DFT results

LiSc4Se5 [I4/m] / DFT (r2SCAN) / net magnetic moment 0.00 μB per formula unit
NaCdBr3 [R-3, no. 148] / hybrid DFT (HSE06) / net moment 0.00 μB/formula unit
Sm5Tl4 [I4/mmm] / DFT (r2SCAN) (remark: 4f moments left out; the magnetic order is undecided) / total magnetic moment per formula unit 2.14 Bohr magnetons
Mg16FeCo15Ge16 [I-42m, no. 121] / DFT (r2SCAN) / total spin moment 1.19 μB/formula unit
NaY13Mg4Zr2Os2Rh18 [P4/mmm, no. 123] / DFT (r2SCAN) / magnetic moment 0.00 μB/formula unit
RuFe [Cmmm, no. 65] / DFT (PBE) (remark: another spin order may be lower) / total magnetic moment per formula unit 2.92 μB
LaOsBH [P4/nmm, no. 129] / DFT (r2SCAN) / magnetic moment 0.00 μB/formula unit
TaCoRh6 [P4/mmm] / DFT (r2SCAN) (remark: another spin order may be lower) / net moment 3.34 μB/formula unit
NiAs-type CoSb [P63/mmc] / DFT (r2SCAN) / total spin moment 0.00 μB per formula unit
K3PtIn [P-6m2] / DFT (r2SCAN) / magnetic moment 0.00 μB per formula unit
DyFeC2 [Amm2] / DFT (r2SCAN) (remark: 4f moments left out) / total magnetic moment per formula unit 0.00 μB
SrCo3(P2O7)2 [P21/c, no. 14] / r²SCAN+U / total magnetization 0.00 μB per formula unit
ScAgSn2 [P4/mmm, no. 123] / DFT (r2SCAN) / total spin moment 0.00 μB per formula unit
V3W2Re2Os2Al [I4/mmm, no. 139] / DFT (r2SCAN) / total spin moment per formula unit 0.00 μB
AgCuZnGeSe4 [I-4] / r²SCAN+rVV10 / magnetic moment 0.00 μB/formula unit
BaPt2P [I41/amd, no. 141] / r²SCAN+rVV10 / net magnetic moment 0.00 μB/formula unit
HfNb2C2 [R-3m] / r²SCAN+rVV10 / net magnetic moment 0.00 μB/formula unit
Y4BeI5 [C2/m, no. 12] / DFT (r2SCAN) / magnetic moment 0.00 μB/formula unit
Mn2FeCoP2 [Pmc21, no. 26] / DFT (r2SCAN) / total spin moment per formula unit 0.00 μB
ScMg5 [P3m1, no. 156] / DFT (r2SCAN) (remark: the magnetic order is undecided) / total magnetic moment per formula unit 0.2 Bohr magnetons
Ce2HfTaN5 [Cmc21] / DFT (r2SCAN) / net moment per formula unit 0.00 μB
Mg2P2O6·10H2O [P-1] / r²SCAN+rVV10 / total magnetic moment 0.00 μB per formula unit
ReSSe [Imm2, no. 44] / DFT (PBE) / total magnetic moment 0.28 μB/formula unit
W3MoS14 [P3m1, no. 156] / r²SCAN+rVV10 / magnetic moment 0.00 μB per formula unit
NbRhSb [Pnma, no. 62] / r²SCAN+rVV10 / total spin moment 0.00 μB per formula unit
Gd3Ni7B2 [P63/mmc, no. 194] / DFT (r2SCAN) (remark: the magnetic order is undecided) / net magnetic moment 7.18 μB/formula unit
Li2BiInF6 [C2221] / DFT (r2SCAN) / net magnetic moment 0.00 μB per formula unit
K3Au3Sb2 [R-3m] / r²SCAN+rVV10 / total spin moment per formula unit 0.00 μB
Mo2O2IBr3 [P1] / optB88-vdW (remark: doubtful; another spin order may be lower) / magnetic moment per formula unit 2.08 μB
Li2MgI4 [Fd-3m, no. 227] / DFT (PBE) / total spin moment per formula unit 0.00 μB
CsCl-type NiBe / DFT (PBEsol) / total magnetic moment 0.00 μB/formula unit
TcO(SO4)·H2O [C2, no. 5] / DFT (r2SCAN) / magnetic moment 3.0 μB/formula unit